{"formula": "VMoWC₃", "sg": "P-6", "xc": "PBEsol", "lowest optical phonon at the zone centre (negative if imaginary) [cm⁻¹]": 208.4}
{"formula": "Nb₂H", "sg": "C2/m", "xc": "PET-OMAD-S (machine-learned potential)", "lowest optical phonon at the zone centre (negative if imaginary) [cm⁻¹]": 124.7}
{"formula": "scandium(III) sulfide", "sg": "Fddd", "xc": "r2SCAN", "lowest optical phonon at the zone centre (negative if imaginary) [cm⁻¹]": 80.26, "mean electronic relative permittivity": 7.084, "long-wavelength refractive index (mean over directions)": 2.662}
{"formula": "Ga₂Se₂Te", "sg": "R3m", "case": "with the lattice vectors of Sb₂Se₂Te", "xc": "r2SCAN+rVV10", "lowest optical phonon at the zone centre (negative if imaginary) [cm⁻¹]": -147.8}
{"formula": "TeSe2", "sg": "C2", "case": "+0.8% uniaxial strain along [010]", "xc": "optB86b-vdW", "remark": "doubtful: it relaxed to a cell whose proportions differ from the given one's by over 8%", "lowest optical phonon at the zone centre (negative if imaginary) [cm⁻¹]": 96.82}
{"formula": "Cu₂Mo", "sg": "I4/mmm", "xc": "BEEF-vdW", "lowest optical phonon at the zone centre (negative if imaginary) [cm⁻¹]": 145.3}
{"formula": "Ga₂Zn₂LaBa", "sg": "P-3m1", "xc": "HSE03", "lowest optical phonon at the zone centre (negative if imaginary) [cm⁻¹]": 49.36}
{"formula": "TaHfO₄", "sg": "I4₁md", "xc": "PET-OMat-S (machine-learned potential)", "lowest optical phonon at the zone centre (negative if imaginary) [cm⁻¹]": 84.38}
{"formula": "NiScC₂", "sg": "Amm2", "xc": "SevenNet-l3i5 (machine-learned potential)", "lowest optical phonon at the zone centre (negative if imaginary) [cm⁻¹]": 183.4}
{"formula": "Cd₄PbSeTe₄", "sg": "I4/mmm", "xc": "r2SCAN", "lowest optical phonon at the zone centre (negative if imaginary) [cm⁻¹]": 25.71}
{"formula": "HgZn2SeTe2", "sg": "Imm2", "xc": "HSE06", "lowest optical phonon at the zone centre (negative if imaginary) [cm⁻¹]": 31.10}
{"formula": "W₂Nb₃", "sg": "I4/mmm", "xc": "HSE06", "lowest optical phonon at the zone centre (negative if imaginary) [cm⁻¹]": 76.89}